[PET-OMat-S (machine-learned potential)] monoclinic Cu4SnGeS6 (Cm): unit cell volume = 470.7 Å³, number of formula units Z = 2, volume per atom = 19.61 Å³
[HSE06+D3] LiSi2P3 (Imm2): volume of the conventional unit cell (Z = 2) = 217.0 Å³
[PET-OMat-S+D3(BJ) (machine-learned potential)] orthorhombic LaScO3: unit cell volume = 265.8 Å³, number of atoms in the cell = 20, volume per atom = 13.29 Å³
[TM] tetragonal Hf2N2O (I4/mmm): unit cell volume = 171.6 Å³, number of formula units Z = 2
[DFT (PBE)] monoclinic Co2Al9 (P2_1/c): volume of the conventional unit cell (Z = 2) = 331.9 Å³
[EAM (force field)] CuAl3 (P4/mmm): cell volume V (Z = 1) = 62.19 Å³
[r2SCAN meta-GGA] tetragonal Ca2RhH6 (P4/mmm): cell volume (9 atoms) = 92.70 Å³
[r2SCAN meta-GGA] monoclinic LuBi2ReO8 (Cm): cell volume V (24 atoms) = 464.6 Å³
[r²SCAN+rVV10] rhombohedral LiPaSb2S6 (R3): unit cell volume (hexagonal axes) = 756.0 Å³, number of formula units Z = 3
[vdW-DF-C09] Cu3O (P-31m): cell volume V = 85.28 Å³, number of formula units Z = 2
[r²SCAN+SOC] tetragonal ZrVSb (I4/mmm): unit cell volume (12 atoms) = 234.0 Å³
[DFT (PBEsol)] cubic Na2HgSn (F-43m): conventional cell volume (16 atoms) = 374.0 Å³
[r2SCAN meta-GGA] tetragonal TaSn2 (I4/mcm): volume of the unit cell = 267.6 Å³, number of formula units Z = 4
[MACE-MPA-0 (machine-learned potential)] monoclinic PbSn2ZnSe2S2 (Cm): volume of the unit cell = 441.6 Å³, number of atoms in the cell = 16
[DFT (PBEsol)] Co3NiAl4 (Im-3m): cell volume = 182.3 Å³, number of formula units Z = 2, volume per atom = 11.39 Å³
[AM05] tetragonal ordered Sr0.5Ca0.5S3 (P-4): unit cell volume = 166.3 Å³, number of atoms in the cell = 8